Simulation summary

DFT (LDA) gives Hg3Ag (P-6m2) a unit cell volume of 79.32 Å³, a number of formula units Z of 1 and a volume per atom of 19.83 Å³.

HISS gives Al3PtNi2 (Cmmm) a cell volume of 150.7 Å³ and a number of formula units Z of 2.

DFT-r2SCAN predicts that HfTl2Se3 (P21/m) has a conventional cell volume of 344.6 Å³, a number of atoms in the cell of 12 and a volume per atom of 28.72 Å³.

DFT-r2SCAN gives Ti2Hf2C3 (C2/m) a unit cell volume of 182.7 Å³ and a number of formula units Z of 2.

PET-MAD-S 1.6 (machine-learned potential) predicts that In2TeS (Fmmm) has a cell volume V (32 atoms) of 958.5 Å³.

r2SCAN+rVV10 predicts that SbOI (C2/m) has a unit-cell volume (12 atoms) of 296.2 Å³.

B3LYP predicts that HgAg2SiSTe3 (Cm) has a unit cell volume (Z = 2) of 514.1 Å³.

DFT-r2SCAN gives Pt2ZnSi2 (C2/m) a volume of the unit cell (Z = 2) of 160.5 Å³.

DFT-PBEsol predicts that Ag2KSbS3 (P-1) has a cell volume of 670.6 Å³ and a number of atoms in the cell of 28.

r2SCAN+U+rVV10 gives Ni4(Se2O7)(SeO4)3 (Amm2) a unit cell volume (Z = 2) of 685.4 Å³ and a volume per atom of 12.24 Å³.

rev-vdW-DF2 gives B2F4 (P21/c) a unit cell volume (Z = 2) of 164.0 Å³.

DFT-HSE06 gives sulvanite VCu3S4 a conventional cell volume (Z = 1) of 162.6 Å³.

DFT-r2SCAN gives MnCoScGe2 (F222) a unit cell volume (20 atoms) of 308.9 Å³.

r2SCAN+U predicts that Ni3K2TeO8 (P21/c) has a unit cell volume of 385.6 Å³ and a number of formula units Z of 2.

DFT-PBEsol gives AuLaO2 (P63/mmc) a volume of the unit cell of 151.2 Å³, a number of atoms in the cell of 8 and a volume per atom of 18.91 Å³.

DFT-PBEsol predicts that RuTi3 (Fm-3m) has a cell volume V of 239.8 Å³ and a number of formula units Z of 4.

DFT-PBEsol gives ZrTiFe2Ir2In2 (P-4m2) a unit cell volume of 121.6 Å³ and a number of formula units Z of 1.

DFT-r2SCAN predicts that ZnIr8 (I4/mmm) has a volume of the conventional unit cell of 255.6 Å³ and a number of atoms in the cell of 18.

MACE-MPA-0+D3(BJ) (machine-learned potential) gives ReLi3O4 (Imm2) a volume of the unit cell (16 atoms) of 190.5 Å³ and a volume per atom of 11.90 Å³.

MACE-MPA-0 (machine-learned potential) gives CsKH6SnO6 (R3) a cell volume (hexagonal axes) of 565.3 Å³, a number of atoms in the cell of 45 and a volume per atom of 12.56 Å³.

DFT-r2SCAN predicts that LiGd2Al (Fm-3m) has a cell volume V (Z = 4) of 401.6 Å³.

WC gives Ag2SbTe (P-6m2) a volume of the unit cell of 94.80 Å³ and a number of atoms in the cell of 4.

DFT-PBEsol predicts that MoNbTiN3 (P3m1) has a volume of the conventional unit cell (6 atoms) of 59.26 Å³.

PET-MAD-S 1.6 (machine-learned potential) gives WTiB2 (Amm2) a unit-cell volume of 82.32 Å³ and a number of formula units Z of 2.